DFT results

| formula | space group | system | functional | result |
|---|---|---|---|---|
| MoGa | P4/nmm | - | r²SCAN | average imaginary part of the interband relative permittivity (800–2500 nm) 15 |
| Ru1 Sc1 Sn1 | P4/nmm | - | r²SCAN | imaginary dielectric function ε$_{2}$ (interband only) at 3 eV 13; imaginary dielectric function ε$_{2}$ (interband only) at 5 eV 7.0 |
| K1 Sr6 | R$\bar{3}$ | (14$\bar{5}$0) facet | r²SCAN | γ$_{surf}$ 0.3 J/m2 |
| Cr1 O4 Tl2 | C2/m | - | r²SCAN | nearest-neighbour bond length d(Cr–O) 1.64 angstrom; nearest-neighbour bond length d(Tl–O) 2.64 angstrom |